1. (001)-oriented NiPt2 surface (I4/mmm, no. 139), 5.5 Å thick film: HSE (remark: doubtful: it includes the strain energy of another functional's geometry) surface energy 1.62 J/m2
2. Ti13Pt19N6 (Pm-3m), (210) surface: GGA-PBEsol surface energy 2.23 J/m2
3. (11-20)-oriented GaInMg3O6 surface (R3m, no. 160): r²SCAN surface energy 1.32 J/m2
4. (11-20)-oriented yttrium monoxide surface (R-3m, no. 166), 10.7 Å thick film: HSE (remark: doubtful: it includes the strain energy of another functional's geometry) surface energy 0.94 J/m2
5. (0001)-oriented KTe2Y surface (R-3m, no. 166): r²SCAN surface energy 0.42 J/m2
6. (001)-oriented HoSbZr surface (I4/mmm, no. 139), outermost layer Ho, subsurface Sb: r2SCAN+rVV10 surface energy 1.08 J/m2
7. (150)-oriented Bi2OS2 surface (Cmc21, no. 36), outermost layer BiS, subsurface Bi: r²SCAN surface energy 0.35 J/m2
8. (100)-oriented Heusler Ag2InLa surface, outermost layer half a plane of Ag, subsurface LaIn: r²SCAN surface energy 1.01 J/m2
9. (10-10)-oriented SnYb2 surface (P63/mmc, no. 194), outermost layer half a plane of Yb, subsurface YbSn: r²SCAN surface energy 0.96 J/m2
10. (001)-oriented orthorhombic calcium stannate surface: r²SCAN surface energy 1.44 J/m2
11. (11-20)-oriented AuInZr surface (P63/mmc, no. 194), 9.6 Å thick film: HSE (remark: doubtful: it includes the strain energy of another functional's geometry) surface energy 1.23 J/m2
12. (01-15)-oriented Cu6Ge surface (R-3m, no. 166): r²SCAN surface energy 1.50 J/m2
13. (001)-oriented Ca2Na7Pd surface (P4/nmm, no. 129): r²SCAN surface energy 0.21 J/m2
14. FeB-type YNi (Pnma), (001) surface, ending in YNi over YNi: r²SCAN surface energy 1.28 J/m2
15. CaPdCuGa (R3m), (11-20) surface, 17.1 Å film: PET-OMAD-S (machine-learned potential) surface energy 1.08 J/m2
16. (111)-oriented BNiV surface (Cmcm, no. 63), NSP calculation: r²SCAN surface energy 2.83 J/m2